First-principles data

1L BiOI/Re(0001) / r2SCAN+rVV10 with HSE06 band edges (remark: this method failed a lab check: a barrier's change between two contacts, against spectra) / EF − Ev at the interface 2.68 eV
amorphous Be0.9Ta0.1O1.15 on 4H-SiC / r2SCAN with hybrid band edges (remark: a learned potential made the glass) / valence band discontinuity (barrier for holes from the semiconductor into the insulator) 2.656 eV
TiGe2/InGaAs2(001) interface / r2SCAN with HSE06 band edges (remark: this method failed a lab check: a barrier's change between two contacts on one III–V crystal; this method failed a lab check: a barrier's change between two nitrides or other such compounds on Si or Ge) / EF − Ev at the interface 0.65 eV
largely disordered Be3Pd on amorphous HfO2 with 7 O/nm² between them / r2SCAN with HSE06 band edges (remark: a learned potential made the glass; doubtful) / EF − Ev at the interface 4.383 eV
TbTe(100) on K2MgH4(001) / r2SCAN+rVV10 with HSE06 band edges (remark: this method failed a lab check: a barrier's change between two metals on one substrate; 4f levels left out) / EF − Ev at the interface 3.56 eV
amorphous La0.5Si0.5O1.07N0.46 on GaN / r2SCAN with hybrid band edges (remark: a learned potential made the glass) / valence band discontinuity (barrier for holes from the semiconductor into the insulator) 0.057 eV
Ba0.8Y0.2O1.1/GaN stack / r2SCAN with hybrid band edges (remark: a learned potential made the glass) / valence band discontinuity (barrier for holes from the semiconductor into the insulator) -0.155 eV
NbO1.82N0.45/4H-SiC stack / r2SCAN with hybrid band edges (remark: a learned potential made the glass) / valence band discontinuity (barrier for holes from the semiconductor into the insulator) 1.318 eV
AlTi on amorphous HfO2 / r2SCAN with HSE06 band edges (remark: a learned potential made the glass; doubtful) / EF − Ev at the interface 4.267 eV
monolayer PbI2 on TiN(100) / r2SCAN+rVV10 with HSE06 band edges (remark: this method failed a lab check: a barrier's change between two contacts, against spectra) / EF − Ev at the interface 3.19 eV
LaO0.91N0.39/4H-SiC stack / r2SCAN with hybrid band edges (remark: a learned potential made the glass) / valence band discontinuity (barrier for holes from the semiconductor into the insulator) 0.088 eV
Pb3Ca in contact with Al2O3 / r2SCAN with HSE06 band edges (remark: a learned potential made the glass; doubtful) / EF − Ev at the interface 4.83 eV
crystalline Zr3WN4 in contact with ZrO2, with 4.5 O/nm² at the interface / r2SCAN with HSE06 band edges (remark: a learned potential made the glass; doubtful) / EF − Ev at the interface 3.768 eV
Nb3V in contact with Al2O3 / r2SCAN with HSE06 band edges (remark: a learned potential made the glass; doubtful) / EF − Ev at the interface 4.59 eV
IrTi in contact with SiO2 / r2SCAN with HSE06 band edges (remark: a learned potential made the glass; doubtful) / EF − Ev at the interface 5.22 eV
NbAs(101) on PdSe2(001) / r2SCAN+rVV10 with HSE06 band edges (remark: this method failed a lab check: a barrier's change between two metals on one substrate) / EF − Ev at the interface 0.30 eV